Na₂Zn [#140] by GGA-PBEsol → theoretical density 2.390 g/cm^3, mean nearest-neighbor separation 2.933 Å, length of lattice vector a 7.928 Å, unit cell dimension c 4.923 Å, mean distance d_avg of the 10 nearest atoms from the Zn site 3.068 Å
NaCe₂N₃ [#71] by r2SCAN meta-GGA → theoretical density 6.13 g/cm^3, decomposition energy (negative if stable) -73 meV per atom, E_coh 5.21 eV atom⁻¹
face-centered cubic gold, (001) in-plane biaxial strain of -2% by GGA-PBEsol → theoretical density 19.39 g/cm^3, mean nearest-neighbor separation 2.829 Å, d_min(Au–first shell) 2.829 Å, maximum distance from Au to its first-shell neighbors 2.906 Å, out-of-plane strain normal to (001) 3.298 % [experiment: unstrained Au (Fm-3m): density 19.3 g/cm³ (pure)]
ordered Cs₀.₅Na₁.₅ThF₆ [#147] by r2SCAN meta-GGA → theoretical density 5.45 g/cm^3, decomposition energy (negative if stable) 6 meV per atom, E_coh 5.31 eV atom⁻¹